{"formula": "tantalum pentoxide", "sg": "#59", "case": "evaluated at temperature T = 600 K", "xc": "r2SCAN", "frequency at which the normalised accumulated lattice thermal conductivity for 100 nm crystallites reaches 50% [1/cm]": 115, "frequency at which the normalised accumulated lattice thermal conductivity for 100 nm crystallites reaches 90% [1/cm]": 395}
{"formula": "LaAg2PuO2Se2", "sg": "P4mm", "xc": "r2SCAN", "electron DOS mass m_de [m_e]": 3.2, "N_C (300 K) [cm⁻³]": 1.4e+20, "energy separation to the next conduction band of the same spin [eV]": 0.06, "m_h* (DOS) [m_e]": 26, "N_V (300 K) [cm⁻³]": 3.3e+21, "splitting between the top valence band and the next same-spin band [eV]": 0.00}
{"formula": "TlRbCs2I4", "sg": "#10", "xc": "r2SCAN+rVV10", "formation energy relative to the convex hull [meV atom⁻¹]": 34, "cohesive energy [eV per atom]": 2.79, "ρ_calc [g cm⁻³]": 4.37, "SOC-corrected formation energy [eV per atom]": -1.444}
{"formula": "Al2LaPBr6", "sg": "#13", "xc": "r2SCAN+rVV10", "formation energy [eV per atom]": -1.46}
{"formula": "CuHg2AlTe4", "sg": "Pmn21", "case": "self-trapped hole", "xc": "r2SCAN+rVV10", "remark": "no self-trapped carrier was found", "self-trapping energy E_ST [eV]": 0.00}
{"formula": "potassium hydrosulfide", "sg": "#11", "case": "biaxially strained by +1.2% in the (001) plane", "xc": "r2SCAN", "remark": "without LO-TO splitting", "top zone-centre optical mode [1/cm]": 2652}
{"formula": "PtRuLa4", "sg": "#15", "xc": "r2SCAN", "bare plasma frequency ω_pl [eV]": 2.06, "rms Fermi velocity ⟨v_F²⟩^(1/2) [×10⁵ m/s]": 2.62, "ρ_0λ product [×10⁻¹⁶ Ω m²]": 33.2, "smallest principal plasma frequency [eV]": 1.99, "largest principal value of ω_p [eV]": 2.12, "ρ_0λ along the best axis [×10⁻¹⁶ Ω m²]": 31.2}
{"formula": "SnCa2Br6", "sg": "#166", "xc": "r2SCAN+rVV10", "VB1–VB2 splitting [eV]": 1.03}
{"formula": "Hf2CoCaN4", "sg": "#63", "xc": "r2SCAN", "average QTAIM atomic volume of Ca [Å³]": 12.0, "average QTAIM atomic volume of Co [Å³]": 9.4, "average QTAIM atomic volume of Hf [Å³]": 10.6, "average QTAIM atomic volume of N [Å³]": 13.7}
{"formula": "Ga2PdRh4Sc", "sg": "#123", "xc": "r2SCAN + spin-orbit coupling", "MAE/V [MJ/m³]": 0.46, "magnetic anisotropy energy (MAE) [meV per magnetic atom]": 0.066, "spin-only saturation magnetization μ₀M_s [T]": 0.12}
{"formula": "SiH/ZrS3 bilayer", "xc": "r2SCAN+rVV10", "interlayer binding energy [meV/Å²]": 9.90, "vertical distance between the layers [angstrom]": 2.619, "interface dipole (ID) [eV]": 0.018}
{"formula": "Zr2N", "sg": "I41/amd", "xc": "WC", "calculated electronic band gap [eV]": 0.00}